Simulation summary

With r²SCAN+U+rVV10, we obtain for trigonal TlCrGe2Cl8 (space group No. 147) an electrons per atom (filled shells, Tl 6s) of 2.0, a band centre from the valence band top (filled shells, Tl 6s) of -3.24 eV, an electrons per atom (filled shells, Tl 6p) of 0.7, an electrons per atom (filled shells, Cr 3d) of 4.5, a band centre from the valence band top (filled shells, Cr 3d) of -2.68 eV and an electrons per atom (filled shells, Ge 4s) of 1.9.

Calculations on rhombohedral K2Ti(OH)6 (space group No. 148) with r²SCAN+rVV10 yield a gap slope with pressure of 9.5 meV/GPa, a theoretical gap slope with log volume of -0.25 eV, a theoretical least direct gap slope with log volume of -0.11 eV and a hydrostatic bulk modulus of 26.9 GPa.

With r²SCAN+rVV10 with HSE06 band edges, we obtain for Ti8C5(01-12)/AlInAs2(100) [zincblende (110)] (remark: this method failed a lab check: a barrier's change between two metals on one substrate) an electron barrier of 0.364 eV and a hole barrier of 1.03 eV.

With r2SCAN, we obtain for hexagonal BaHgO2 (space group No. 194) a lowest optical phonon at the zone centre (negative if imaginary) of 18.52 cm⁻¹, a mean electronic relative permittivity of 3.424 and a long-wavelength refractive index (mean over directions) of 1.850.

With PBEsol, we obtain for a (110) film of TaNi2Al (thickness ≈ 13 Å, Fe substituted for the outermost Ni) a mean distance to the nearest neighbour of 2.481 Å, a height between the outermost atoms of 10.66 Å and a distance from a replaced site to the nearest atom of the rest of the film of 2.370 Å.

With r²SCAN with HSE06 band edges, we obtain for an In-for-Li substitution in rhombohedral LiNbO3 (space group No. 161) (remark: further charges may be stable) a transition level above valence band (+2/+1) of 4.43 eV and a transition level below conduction band (+2/+1) of 0.60 eV.

Calculations on orthorhombic La2PdCuZn4 (space group No. 38) with r2SCAN yield a shear modulus of 26.2 GPa, a Young's modulus of 70.6 GPa, a Poisson ratio of 0.34, a density of 7.57 g/cm³, a hydrostatic bulk modulus of 73.1 GPa and a universal anisotropy index of 1.4.

With r²SCAN+U+rVV10, we obtain for monoclinic TlMoOI4 (space group No. 5) a field gradient Vzz (O) of -0.94 ×10²¹ V/m², a field gradient's asymmetry (O) of 0.38, a quadrupole coupling size (O) of 0.582 MHz and a highest NQR line (O) of 0.170 MHz.

Calculations on monoclinic InGaAl6Sb8 (space group No. 8) with SevenNet-l3i5+D3(BJ) (machine-learned potential) yield a volume of 29.7 Å³/atom.

As measured, TeO2 (P41212) has a thermal conductivity of 3 W/(m K) (paratellurite, in the basal plane) and a thermal conductivity of 3 W/(m K) (paratellurite, single crystal). Calculations on alpha-TeO2 (space group P41212) (at 300 K) with r2SCAN yield a lattice thermal conductivity (a) of 3.2 W/(m K), a lattice thermal conductivity (b) of 3.2 W/(m K) and a lattice thermal conductivity (c) of 3.4 W/(m K).

Calculations on orthorhombic Ta6AlC4 (space group No. 63) with r2SCAN yield a phonon-limited resistivity at 300 K along the best direction in r2SCAN of 69.37 μΩ cm.

Calculations on PdAs2(100)/BaSnO3(100) with r²SCAN+rVV10 (remark: this method failed a lab check: work of separation) yield a work of separation of 1.31 J/m².

Calculations on tetragonal Pd5Ag4Zn (space group No. 123) with r2SCAN yield a reflectance (450 nm) of 51 %, a reflectance (550 nm) of 56 %, a reflectance (633 nm) of 58 % and a reflectance (650 nm) of 59 %.

Calculations on monoclinic EuTiV2O8 (space group No. 5) with r2SCAN yield an electrons per atom (filled shells, Eu 5d) of 0.8, a band centre from the Fermi level (filled shells, Eu 5d) of -5.55 eV, an electrons per atom (filled shells, Eu 4f) of 6.6, a band centre from the Fermi level (filled shells, Eu 4f) of -0.37 eV, an electrons per atom (filled shells, Ti 3d) of 1.9 and a band centre from the Fermi level (filled shells, Ti 3d) of -6.13 eV.

Calculations on tetragonal YZr2N3 (space group No. 139) with r2SCAN yield a plasma energy (a) of 6.7 eV and a plasma energy (c) of 5.3 eV.

With r2SCAN, we obtain for orthorhombic MgPdGa2 (space group No. 63) an interband ε2 (3 eV) of 15 and an interband ε2 (5 eV) of 5.2.

With r2SCAN, we obtain for tetragonal Cs2NaAlBrF5 (space group No. 107) a volume of 20.5 Å³/atom.

Calculations on BaRuPtO6 (space group P-31c) with r2SCAN yield a volume of 15.1 Å³/atom.

With r2SCAN, we obtain for the (100) surface of UPt4Au (space group F-43m) (ending in half a plane of U over 2 Pt) a tensile surface stress averaged over directions of 2.1 N/m.

With HSE06 + spin-orbit coupling, we obtain for tetragonal CuGa2AsTe2 (space group No. 119) a undoped conductivity over relaxation time (600 K) of 0.0013 ×10¹⁸ per Ω m s and a undoped conductivity over relaxation time (900 K) of 0.039 ×10¹⁸ per Ω m s.

Calculations on langasite-type La3Ga5GeO14 with r2SCAN yield a mean electron mass of 0.46 m_e.

With r2SCAN, we obtain for orthorhombic Mg5Pt2Bi2 (space group No. 64) an interband ε2 (0.5 eV) of 72, an interband ε2 (0.75 eV) of 70, an interband ε2 (1 eV) of 50, an interband ε2 (1.25 eV) of 47, an interband ε2 (1.5 eV) of 34 and an interband ε2 (2 eV) of 26.

With r²SCAN+U+rVV10, we obtain for Tl2VBr2Cl4 (space group Immm) a distance to the next valence band of its spin of 0.10 eV.

Calculations on hexagonal TaNi6Al (space group No. 194) with r2SCAN yield a unscreened plasma energy of free electrons of 2.09 eV, a least unscreened plasma energy over polarisations of 2.03 eV, a lowest plasmon of 16.65 eV, a sunlight absorbed by an opaque piece of 39 %, a daylight through a 10 nm film of 13 % and a width of hyperbolic range of 0.00 eV.